Computed values

Within HISS, orthorhombic Sc₄CSeS₂ [Cmmm] is found to have a bulk modulus of 116 GPa.
monoclinic Pd₃Ni₃Co₂ [P2/m] (uniaxial [010] strain of -2%) was studied in DFT-PBEsol, where its volume per atom equals 12.0 Å³ per atom.
Within MACE-MPA-0 (machine-learned potential), rhombohedral Al₂Zn₃Se₆ [R3] is found to have a minimum optical phonon frequency ω_min at the Γ point (imaginary modes negative) of 58.27 cm⁻¹.
Within DFT-r2SCAN, monoclinic Mg₂Si₂As₃P [C2] is found to have a Fröhlich electron–LO-phonon coupling constant α for the conduction band of 0.25, a large electron polaron binding energy of 11.7 meV, an effective mass of the large electron polaron of 0.366 mₑ, a Fröhlich polaron coupling constant αh of valence-band holes of 0.26 and an Eb of the large hole polaron of 12.0 meV.
Within r²SCAN+rVV10, tetragonal HfAg₄Te₄ [I4̄2m] is found to have an Ag c-axis RMS displacement at 298 K of 0.168 Å, a √⟨u_⊥c²⟩ of Ag at 298 K of 0.174 Å, a Hf c-axis RMS displacement at 298 K of 0.103 Å, a √⟨u_⊥c²⟩ of Hf at 298 K of 0.102 Å, a Te c-axis RMS displacement at 298 K of 0.147 Å and a √⟨u_⊥c²⟩ of Te at 298 K of 0.143 Å.
Within DFT-r2SCAN, hexagonal Mg₅Ba [P6/mmm] is found to have a modulus of rigidity (G) of 20.0 GPa, a Young's modulus E of 48.7 GPa, a Poisson's ratio (μ) of 0.22, a calculated density of 2.45 g/cc, a hydrostatic bulk modulus of 28.9 GPa and a universal anisotropy index A^U of 0.30.
O on As's site in Zn2Si2AsP3 [C2] was studied in DFT-HSE06, where its transition level (+1/-1) above Ev equals 1.51 eV and its transition level (+1/-1) below Ec equals 0.39 eV.
Within r²SCAN+rVV10, orthorhombic GaBa₂AsP [Pmmn] is found to have a mean Ba Bader volume of 28.9 Å^3, a mean Ga Bader volume of 20.2 Å^3, a mean As Bader volume of 40.1 Å^3 and a mean P Bader volume of 33.2 Å^3.
Si7Ge [I-42m] was studied in DFT-HSE06, where its calculated VBM–CBM gap equals 1.08 eV.
N on O's site in Sr2CaO3 [P-3m1] (site 2d at 1/3 2/3 0.85) was studied in r²SCAN with HSE06 band edges, where its 300 K emission peak width (FWHM) for capture of a VBM hole by the -1 charge state equals 0.57 eV.
Within r²SCAN and r²SCAN+rVV10, monoclinic In₂Te₂Se [Cc] (remark: signs depend on the cell's orientation) is found to have an electronic contribution to the Pockels coefficient r33 of -8.63 pm/V, an electronic contribution to the Pockels coefficient r23 of 2.32 pm/V, an electronic contribution to the Pockels coefficient r21 of -4.41 pm/V, an electronic contribution to the Pockels coefficient r62 of -4.20 pm/V, an electronic contribution to the Pockels coefficient r13 of 2.22 pm/V and an electronic contribution to the Pockels coefficient r11 of 2.82 pm/V.
Ti6FeIn2 [Amm2] was studied in DFT-r2SCAN, where its calculated VBM–CBM gap equals 0.00 eV.
SrCaSc4O8 [F-43m] was studied in DFT-PBEsol, where its volume per atom equals 13.5 Å³ per atom.
Within r²SCAN+SOC, WMoIrRu [Pmmm] is found to have a heat of formation of -0.13 eV per atom.
Within r²SCAN+rVV10, hexagonal MoW₂Se₆ [P6̄m2] is found to have an energy separation ΔE to the next valence band of 0.03 eV.
Within DFT-r2SCAN, trigonal IrSnBiO₆ [P3̄1c] is found to have a minimum Ir–O interatomic distance of 1.97 Å, a minimum Sn–O interatomic distance of 2.07 Å and a minimum Bi–O interatomic distance of 2.37 Å.
Within r²SCAN shifted to the HSE06 gap + spin-orbit coupling, tetragonal BiPbO₂At [I4mm] is found to have a refractive index extrapolated to infinite wavelength of 2.93, an ε∞ of 8.61, a refractive index at 589 nm of 3.10, a long-wavelength birefringence of 0.315, a birefringence value (Δn) at λ = 589 nm of 0.007 and a direct absorption onset at α = 1 μm⁻¹ of 1.14 eV.
Within PBE0, monoclinic PbCs₂Br₄ [C2/m] (lattice parameters set to Rb₂PbBr₄ values) is found to have a calculated lowest direct bandgap of 4.667 eV.
Within r²SCAN+rVV10, trigonal SnB₂O₃F₂ [P31m] (300 K) is found to have a phonon thermal conductivity along the a axis of 14 W m⁻¹ K⁻¹, a phonon thermal conductivity along b of 14 W m⁻¹ K⁻¹ and a κL along c of 4.5 W m⁻¹ K⁻¹.
La3AgAl3Ge2 [P-62m] was studied in DFT-r2SCAN, where its zz component of the Al electric-field-gradient tensor in its principal axis system equals 1.09 ×10²¹ V/m², its Al quadrupolar asymmetry parameter ηQ equals 0.88, its magnitude of the Al quadrupole coupling constant equals 3.87 MHz, its maximum aluminum nuclear quadrupole resonance (NQR) frequency equals 1.04 MHz, its zz component of the Ge electric-field-gradient tensor in its principal axis system equals -14.1 ×10²¹ V/m² and its Ge quadrupolar asymmetry parameter ηQ equals 0.00.
Within r²SCAN+rVV10, for one domain at 0 K, Mg4MnTe4S [I-4] is found to have an absolute c-axis piezoelectric strain coefficient d33 of 0.0 pC/N.
The (310) surface of Ti3MoN4 [Pm-3m] (ending in TiMoN2 over Ti2N2) was studied in DFT-r2SCAN, where its workfunction equals 3.47 eV.
Within DFT-r2SCAN, orthorhombic SnAu₂Sr₂ [Immm] is found to have a volume per atom of 27.5 Å³ per atom.
Within DFT-r2SCAN, orthorhombic GaMgSiAs₃ [C222₁] is found to have an EPC constant λ at a p-type doping level of 0.1 holes/atom (r2SCAN) of 0.70, a r2SCAN ωln for hole doping of 0.1 per atom of 13.0 meV, a r2SCAN superconducting transition temperature from anisotropic theory with 0.1 holes per atom of 5.0 K and a superconducting critical temperature Tc at a hole concentration of 0.1 per atom in r2SCAN of 4.7 K.
Within r²SCAN+rVV10, cubic BeS(110) with a monoclinic BiO₂(111) overlayer is found to have an ideal work of separation of 1.67 J m-2, a shortest distance across the interface of 1.55 Å and an interface dipole of -0.129 eV.
Within r²SCAN+rVV10, monoclinic CeRbCl₅ [C2/c] is found to have a heat of formation of -2.29 eV per atom.
rhombohedral Mo₂Ti₃ [R3̄m] (+2% biaxial (0001) strain at constant perpendicular cell length) was studied in LDA (VWN), where its DOS near EF (about ±0.2 eV) equals 1.319 states/eV per atom.
As on Sb's site in RbSb2 [C2/m] (site 4i at 0.43 0 0.18, in the growth that favours it most) was studied in r²SCAN+rVV10 with HSE06 band edges, where its defect formation energy at the valence band maximum (q = 0) equals 0.02 eV.
cubic IrV [Pm3̄m] was studied in SCAN, where its heat of formation equals -0.42 eV per atom.
MgPt2Zn5 [Immm] was studied in DFT-r2SCAN, where its imaginary dielectric function ε2 (interband only) at 3 eV equals 9.6 and its imaginary dielectric function ε2 (interband only) at 5 eV equals 5.1.
Within PET-OMat-S (machine-learned potential), orthorhombic PtCo₇ [Fmm2] (remark: without LO-TO splitting) is found to have a highest optical phonon frequency at Γ of 288 cm⁻¹.
monoclinic Sn₂IrCa₂ [C2/m] was studied in DFT-r2SCAN, where its free-carrier plasma energy without interband screening equals 3.36 eV, its minimum principal-axis bare plasma energy ħω_p,min equals 2.28 eV, its first (lowest) plasmon energy equals 13.17 eV, its total solar absorptance of an opaque surface equals 50 %, its luminous transmittance T_lum for a 10 nm thin film equals 34 % and its hyperbolic spectral bandwidth Δ(ħω) equals 0.00 eV.